Calculations on ZnPbSSe in P3m1, trigonal with PBEsol yield a unit cell volume (4 atoms) of 98.77 Å³.
Calculations on ordered KNaS₀.₅Se₀.₅ in P4mm, tetragonal with HSE06 yield a unit cell volume of 164.8 Å³, a number of atoms in the cell of 6 and a volume per atom of 27.47 Å³.
With optB88-vdW, we obtain for PtGeSi in P6̄2m, hexagonal a unit cell volume of 153.5 Å³ and a number of formula units Z of 3.
With r2SCAN+rVV10, we obtain for POF in Pna2₁, orthorhombic a unit cell volume (12 atoms) of 189.6 Å³.
With r²SCAN, we obtain for In5PSb4 in Cmmm a unit cell volume of 552.6 Å³ and a number of atoms in the cell of 20.
With r2SCAN-L, we obtain for AgIrCa₂N in P4/mmm, tetragonal a unit cell volume of 96.86 Å³ and a number of atoms in the cell of 5.
With HSE06, we obtain for AuCs₅O₂Te in P4/mmm, tetragonal a unit cell volume of 353.8 Å³ and a number of formula units Z of 1.
Calculations on Lu2O2Te in P-3m1 with r2SCAN+D4 yield a unit cell volume (5 atoms) of 88.46 Å³.
Calculations on AlBN₂ in Amm2, orthorhombic with r2SCAN+rVV10 yield a unit cell volume (Z = 6) of 254.3 Å³.
Calculations on AlMn₃Ta₂ in P4/mmm, tetragonal with MACE-MPA-0 (machine-learned potential) yield a unit cell volume of 83.40 Å³ and a number of atoms in the cell of 6.
Calculations on C6H6AlIO2 in P-1 with rVV10 yield a unit cell volume (32 atoms) of 390.6 Å³.
Calculations on Bi₆Se₂Te₇ in C2/m, monoclinic with r2SCAN+D3(BJ) yield a unit cell volume (Z = 2) of 1014 Å³.
Calculations on FeMnNb in Imma, orthorhombic with r²SCAN yield a unit cell volume of 152.1 Å³ and a number of atoms in the cell of 12.
Calculations on Al₂In₂NAs₃ in P3m1, trigonal with AM05 yield a unit cell volume of 177.8 Å³, a number of atoms in the cell of 8 and a volume per atom of 22.23 Å³.
With SevenNet-0+D3(BJ) (machine-learned potential), we obtain for InAl6Sb7 in R3 a unit cell volume (hexagonal axes, 42 atoms) of 1258 Å³.
With r²SCAN, we obtain for Fe₂YP₂ in I4/mmm, tetragonal a unit cell volume of 137.3 Å³ and a number of formula units Z of 2.
With PBEsol, we obtain for HgCd₂Te₃ in Imm2, orthorhombic a unit cell volume of 411.2 Å³ and a number of formula units Z of 2.
With r²SCAN, we obtain for α-ThSi2-type YbSi₂ a unit cell volume (Z = 4) of 225.6 Å³.
Calculations on PtTaS₃Se in Pm, monoclinic with PBE+D3(BJ) yield a unit cell volume (6 atoms) of 116.5 Å³.
Calculations on Cd₂BiAg₃O₆ in C2/m, monoclinic with r²SCAN yield a unit cell volume (Z = 2) of 376.8 Å³ and a volume per atom of 15.70 Å³.
With HSE06+D3(BJ), we obtain for Bi3S3O2 in I4/mmm a unit cell volume of 633.0 Å³, a number of atoms in the cell of 32 and a volume per atom of 19.78 Å³.
With r2SCAN+rVV10, we obtain for PaInTl₂S₅ in Cmc2₁, orthorhombic a unit cell volume of 960.8 Å³ and a number of atoms in the cell of 36.
With PBE, we obtain for wurtzite HgS in P63mc a unit cell volume of 108.2 Å³ and a number of atoms in the cell of 4.
With r2SCAN+rVV10, we obtain for PdRb₂Cl₃I in Amm2, orthorhombic a unit cell volume (Z = 2) of 468.7 Å³.
With HSE06, we obtain for chalcopyrite SnCdP₂ in I4̄2d, tetragonal a unit cell volume (Z = 4) of 407.8 Å³.
Calculations on Zr₃O in R3̄c, rhombohedral with r²SCAN yield a unit cell volume (hexagonal axes, 24 atoms) of 431.8 Å³.
Calculations on MgLi₂SiGe₂ in R3m, rhombohedral with PET-OMat-S (machine-learned potential) yield a unit cell volume (hexagonal axes) of 344.9 Å³ and a number of formula units Z of 3.
Calculations on AuCu3-type Pd₃Y with vdW-DF2 yield a unit cell volume (Z = 1) of 77.00 Å³ and a volume per atom of 19.25 Å³.
With EAM (force field), we obtain for PtCuAl in F-43m a unit cell volume of 187.4 Å³ and a number of formula units Z of 4.
With LDA+U, we obtain for rutile TiO2 in P42/mnm a unit cell volume (Z = 2) of 61.18 Å³ and a volume per atom of 10.20 Å³.
With r²SCAN, we obtain for Ir₃CaSi₇ in R3̄c, rhombohedral a unit cell volume (hexagonal axes, Z = 6) of 1001 Å³.
With r²SCAN, we obtain for LaSn2 in Cmmm a unit cell volume (Z = 4) of 356.5 Å³.